DFT results

Calculations on benitoite-type KMgP3O9 with DFT (r2SCAN) yield an electronic part of the relative permittivity (εel) of 2.34, an ionic dielectric constant of 2.82, an index of refraction (n) of 1.53, a birefringence of 0.013, an optical reflectivity at photon energies below Eg of 0.044 and an electronic dipole polarizability of 13.8 Å³ per formula unit.
Calculations on Ga2SnTe [I-42d] with HSE06 with spin–orbit coupling yield an intrinsic a-axis conductivity per unit relaxation time (σa/τ) at T = 300 K of 1.8e-05 ×10¹⁸ per Ω m s, an intrinsic a-axis conductivity per unit relaxation time (σa/τ) at T = 600 K of 0.011 ×10¹⁸ per Ω m s, an intrinsic a-axis conductivity per unit relaxation time (σa/τ) at T = 900 K of 0.13 ×10¹⁸ per Ω m s, an intrinsic c-axis conductivity per unit relaxation time (σc/τ) at T = 300 K of 1.9e-05 ×10¹⁸ per Ω m s, an intrinsic c-axis conductivity per unit relaxation time (σc/τ) at T = 600 K of 0.012 ×10¹⁸ per Ω m s and an intrinsic c-axis conductivity per unit relaxation time (σc/τ) at T = 900 K of 0.14 ×10¹⁸ per Ω m s.
Calculations on Ba2(AsO4)F [C2/m] with r²SCAN+rVV10 yield a volume of 16.4 Å^3/atom.
With r²SCAN with spin–orbit coupling, we obtain for low-temperature monoclinic BaBiO3 [P21/c] a VB spin splitting of 0.00 meV, a valence-band spin-splitting strength αv of 0.00 eV Å, a conduction-band spin splitting of 0.00 meV and a spin-splitting coefficient αCB of 0.00 eV Å.
With DFT (r2SCAN), we obtain for Pt3O4 [Pm-3n] a Pt–O nearest-neighbor distance of 1.98 angstrom.
With PET-OMat-S (machine-learned potential), we obtain for Mo3Ru4Ti [I4/mmm] a C44 of 68.10 GPa, a VRH Poisson's ratio of 0.399, a vL (polycrystal) of 5.513 km/s, a transverse elastic wave velocity in the polycrystal of 2.262 km/s and a Debye temperature ΘD from the average sound velocity of 309.9 K.
Calculations on Ge_Sb in Ca2AuSb [Fm-3m] with hybrid DFT (HSE06) yield a transition level ε(-1/0) measured from the VBM of 0.00 eV and a transition level ε(-1/0) measured down from the CBM of 0.36 eV.
With DD-RSH-CAM, we obtain for O3-NaScO2 [R-3m] (+2.25% shear strain between [0001] and [1-100]) a calculated bandgap of 7.62 eV.